Simulation summary

According to MACE-MPA-0 (machine-learned potential), NaSc₂NbO₆ (space group R3, rhombohedral) has a conventional cell volume (hexagonal axes, 30 atoms) of 375.3 Å³ and a volume per atom of 12.51 Å³.
At the DFT (PBEsol) level, RbKBr₂ (space group P4/mmm, tetragonal) shows a conventional cell volume of 151.4 Å³, a number of formula units Z of 1 and a volume per atom of 37.86 Å³.
At the DFT (PBEsol) level, ZnNiP (space group F-43m) shows a conventional cell volume (Z = 4) of 160.3 Å³.
At the r2SCAN+D3(BJ) level, AlGaTeSe₂ (space group Cm, monoclinic) shows a conventional cell volume of 248.8 Å³ and a number of atoms in the cell of 10.
At the MACE-MPA-0 (machine-learned potential) level, Co4Fe3Pd (space group P-6m2) shows a conventional cell volume (8 atoms) of 96.05 Å³.
At the MS-B86bl level, CsRbCaBrI₃ (space group Imm2, orthorhombic) shows a conventional cell volume (Z = 2) of 725.8 Å³.
At the r2SCAN+rVV10 level, C₁₄H₁₆N₂O₃ (space group P-1, triclinic) shows a conventional cell volume (70 atoms) of 605.5 Å³.
According to r2SCAN meta-GGA, NbVMn₂ (space group P4/mmm, tetragonal) has a conventional cell volume of 57.80 Å³ and a number of atoms in the cell of 4.
At the DFT (PBE) level, Ag₂AlInTe₄ (space group C2, monoclinic) shows a conventional cell volume of 531.3 Å³ and a number of formula units Z of 2.
At the DFT (PBEsol) level, Ag₂Al₃ (space group P-3m1, trigonal) shows a conventional cell volume (5 atoms) of 87.32 Å³ and a volume per atom of 17.46 Å³.
According to r2SCAN meta-GGA, AgCuZn₄ (space group C2/m, monoclinic) has a conventional cell volume (12 atoms) of 168.0 Å³.
At the r2SCAN+rVV10 level, CdAs (space group Pbca, orthorhombic) shows a conventional cell volume of 376.6 Å³ and a number of formula units Z of 8.
At the DFT (PBEsol) level, CdS (space group P42/mnm) shows a conventional cell volume (8 atoms) of 209.3 Å³.
At the r2SCAN meta-GGA level, FeBi₂ (space group I4/mcm, tetragonal) shows a conventional cell volume of 285.1 Å³ and a number of atoms in the cell of 12.
According to DFT (PBEsol), Pb₂ScNbO₆ (space group Pmm2, orthorhombic) has a conventional cell volume (Z = 1) of 136.4 Å³ and a volume per atom of 13.64 Å³.
At the SevenNet-0 (machine-learned potential) level, TlBiF₄ (space group P-42₁m, tetragonal) shows a conventional cell volume (Z = 2) of 273.6 Å³.
According to revPBE, Ba3MgNb2O9 (space group P-3m1) has a conventional cell volume of 214.7 Å³, a number of formula units Z of 1 and a volume per atom of 14.31 Å³.
According to r2SCAN meta-GGA, Ag₃Sn₄ (space group R-3m, rhombohedral) has a conventional cell volume (hexagonal axes, Z = 3) of 506.7 Å³ and a volume per atom of 24.13 Å³.
At the r2SCAN+rVV10 level, Ba₂NiIrSi₂ (space group P-4m2, tetragonal) shows a conventional cell volume (6 atoms) of 160.1 Å³.
At the WC level, hcp Al (space group P63/mmc) shows a conventional cell volume of 32.55 Å³ and a number of atoms in the cell of 2.
At the r2SCAN+rVV10 level, Sn2BiSbS5 (space group R3m) shows a conventional cell volume (hexagonal axes) of 695.8 Å³ and a number of formula units Z of 3.
At the r2SCAN meta-GGA level, Ni₈PtP₂ (space group Cm, monoclinic) shows a conventional cell volume (22 atoms) of 247.9 Å³.
At the r2SCAN meta-GGA level, Nb₈Cu₃NiAl₁₂ (space group R-3m, rhombohedral) shows a conventional cell volume (hexagonal axes) of 1079 Å³ and a number of formula units Z of 3.
At the SCAN level, BeSe (space group P42/mnm) shows a conventional cell volume of 143.2 Å³ and a number of formula units Z of 4.
At the r2SCAN meta-GGA level, LiNbCoAl (space group P4/nmm, tetragonal) shows a conventional cell volume of 107.8 Å³ and a number of formula units Z of 2.
According to DFT (PBEsol), Rb₂HfBr₄I₂ (space group C2/m, monoclinic) has a conventional cell volume of 654.7 Å³ and a number of formula units Z of 2.
At the HSE06 hybrid DFT level, Sc₂O₃ (space group R-3, rhombohedral) shows a conventional cell volume (hexagonal axes, Z = 6) of 368.3 Å³.
At the DFT (PBEsol) level, Hf₂FeIn (space group P4/mmm, tetragonal) shows a conventional cell volume of 71.98 Å³ and a number of atoms in the cell of 4.
At the r2SCAN meta-GGA level, Sr2RuGa2 (space group C2/m) shows a conventional cell volume (20 atoms) of 516.0 Å³.
According to r2SCAN+SOC, In₂LuAlS₆ (space group R3, rhombohedral) has a conventional cell volume (hexagonal axes, Z = 3) of 638.3 Å³.
According to r2SCAN+U+rVV10, huebnerite MnWO₄ has a conventional cell volume (Z = 2) of 137.5 Å³ and a volume per atom of 11.46 Å³.
At the r2SCAN meta-GGA level, Lu₂Y₂AgAu₃ (space group I-4m2, tetragonal) shows a conventional cell volume (16 atoms) of 358.9 Å³.